Ti2VO2(PO4)2 (space group P21/c) | HSE06 | computed band gap 1.80 eV
V2Rh (space group Fd-3m) | PET-OMat-S (machine-learned potential) | lowest optical phonon at the zone centre (negative if imaginary) 131.1 cm⁻¹
ZnAuF5 (space group P-1), at 300 K | r2SCAN | cubic forces at classical thermal displacements percent of harmonic 18 | four phonon percent of heat carrying phonons scattering 18 | tunnelling percent of conductivity 14
TiNbPdZn (space group P4mm) | r2SCAN | density 8.21 g/cm³
YSc2Ir9 (space group R-3m) | r2SCAN | computed band gap with spin-orbit coupling 0.00 eV
LaAg2Al2 (space group I4/mmm) | r2SCAN | volume 21.5 Å³/atom
Sc2InSe (space group R-3m) | r2SCAN | volume 22.4 Å³/atom
SrNdH5 (space group I41md) | r2SCAN | electron mass (in the ab plane) 0.76 m_e | electron mass (along c) 0.86 m_e